DFT results

Sn$_2$Mn in I4/mmm by PET-OMat-S (machine-learned potential) (remark: not the ground state) → cell volume V 134.4 Å³, number of formula units Z 2, volume per atom 22.40 Å³
Pb$_2$HfGeO$_8$ in Cmm2 by SevenNet-l3i5 (machine-learned potential) → cell volume (Z = 2) 309.3 Å³
Zr$_8$B$_6$N$_4$Te in P$\bar{6}$m2 by DFT-r2SCAN → unit cell volume (Z = 1) 232.8 Å³
Ta$_2$GaAlCa$_2$O$_{10}$ in C2 by MACE-MPA-0 (machine-learned potential) → unit cell volume 425.4 Å³, number of formula units Z 2
WRuO$_6$ in P2 by r2SCAN+rVV10 → volume of the conventional unit cell (Z = 6) 575.5 Å³, volume per atom 11.99 Å³
RuNdBa$_2$O$_6$ in C2/m by r2SCAN+rVV10 → conventional cell volume (20 atoms) 304.8 Å³
Ta$_4$SrBa$_4$O$_{15}$ in P$\bar{3}$m1 by DFT-HSE06 → cell volume (Z = 1) 340.2 Å³
TiAg$_2$BeS$_4$ in I$\bar{4}$2m by DFT-PBEsol → cell volume (Z = 2) 312.2 Å³, volume per atom 19.51 Å³
Sc$_4$AsTe$_3$ in P6$_3$/mmc by DFT-r2SCAN → unit cell volume (Z = 2) 387.5 Å³
Ta$_4$Ge$_3$C in P$\bar{4}$3m by DFT-PBEsol → cell volume V (Z = 1) 168.4 Å³, volume per atom 21.05 Å³
NiCo$_2$Fe$_3$Mn$_6$ in Cc by DFT-r2SCAN → cell volume 486.9 Å³, number of formula units Z 4, volume per atom 10.14 Å³
TaCo6Ti5 in Cmmm by SevenNet-l3i5 (machine-learned potential) → unit cell volume (24 atoms) 320.8 Å³
PtCaGe$_2$ in R$\bar{3}$m by MACE-MPA-0 (machine-learned potential) → unit cell volume (hexagonal axes) 246.2 Å³, number of atoms in the cell 12
AgAl in R$\bar{3}$m by DFT-PBE → volume of the unit cell (hexagonal axes, 6 atoms) 101.8 Å³
Ni$_2$Ti$_2$HfSi$_3$ in Pm by vdW-DF → unit cell volume 122.9 Å³, number of atoms in the cell 8
Mg$_2$SrSb$_2$ in P$\bar{3}$m1 by BLYP → unit cell volume 160.2 Å³, number of formula units Z 1
ZnIr$_4$B$_3$ in Pmmm by DFT-r2SCAN → unit cell volume (16 atoms) 183.8 Å³
Nb$_4$TaCrN$_6$ in P3m1 by DFT-PBE → unit-cell volume 126.5 Å³, number of atoms in the cell 12
Ag$_2$TlCsF$_6$ in R3 by DFT-r2SCAN → volume of the conventional unit cell (hexagonal axes, Z = 3) 558.3 Å³
Ba2OsC2 in P-3m1 by DFT-r2SCAN → unit cell volume (Z = 1) 119.0 Å³
Cs$_2$C$_7$N$_{10}$ in P1 by DFT-r2SCAN → cell volume (Z = 1) 335.5 Å³
SiSSe in P3m1 by PBE+D3(BJ) → cell volume (Z = 1) 57.86 Å³, volume per atom 19.29 Å³
AgAu in Pmma by DFT-r2SCAN → unit cell volume (4 atoms) 69.69 Å³
AlAgO$_2$ in R3m by DFT-PBE → unit cell volume (hexagonal axes) 133.7 Å³, number of atoms in the cell 12
NiPd$_3$Si$_2$ in P$\bar{4}$m2 by PET-OMat-S (machine-learned potential) → unit cell volume (6 atoms) 89.42 Å³, volume per atom 14.90 Å³
Hf2Mn3CuBi3 in P63/mcm by DFT-PBE → cell volume 359.6 Å³, number of atoms in the cell 18
WMoN2 in P3m1 by HISS+SOC → cell volume 45.79 Å³, number of formula units Z 1
PdLi$_2$Sb in F$\bar{4}$3m by PET-OMAD-S (machine-learned potential) → unit cell volume (Z = 4) 249.5 Å³
TiWHf$_2$Si$_4$ in Pmm2 by DFT-PBEsol → unit cell volume (8 atoms) 127.9 Å³
TlRhFeZr in F$\bar{4}$3m by SCAN → cell volume V 259.9 Å³, number of atoms in the cell 16
GaIn$_2$Pd$_9$ in P4/mmm by DFT-r2SCAN → volume of the unit cell (Z = 1) 186.6 Å³, volume per atom 15.55 Å³
BaSrPbRuO6 in F-43m by DFT-HSE06 (remark: not the ground state) → cell volume 579.1 Å³, number of formula units Z 4, volume per atom 14.48 Å³